Computed values

When Ca12P6N (space group R-3, rhombohedral) is calculated with r2SCAN+rVV10, the nearest-neighbour Ca–N distance is 2.50 Å and the nearest-neighbour Ca–P distance is 2.78 Å.